First-principles data

* Na2Te4O11 [Imm2]: r2SCAN (remark: without LO-TO splitting) top zone-centre optical mode 784 cm-1
* CoCrO3 [R3c]: r2SCANh electronic band gap (r2SCANh hybrid meta-GGA) 2.32 eV